Crystal  Symmetry  Theory  Result
thortveitite-type Mn2As2O7  -  r²SCAN+U shifted to the HSE06 gap  n at 589 nm along the indicatrix axis 37° from the crystallographic c axis 1.82; index of refraction along b at a wavelength of 589 nm 1.84; refractive index for 589 nm light polarised at an angle of 50° to the a-axis 1.84
Ba2 Cs1 Nb3 O10  P4/mmm  r²SCAN shifted to the HSE06 gap  n⊥c (λ = 589 nm) 2.13; nc(589 nm) 2.15
LiGeSbF6  P3  r²SCAN+rVV10 shifted to the HSE06 gap  n⊥c (λ = 589 nm) 1.72; nc(589 nm) 1.64
C16H12CdN2O8  P2/c  r²SCAN+rVV10 shifted to the HSE06 gap  n at 589 nm along the indicatrix axis 11° from the crystallographic c axis 1.54; refractive index for 589 nm light polarised at an angle of 26° to the a-axis 1.80; index of refraction along b at a wavelength of 589 nm 1.84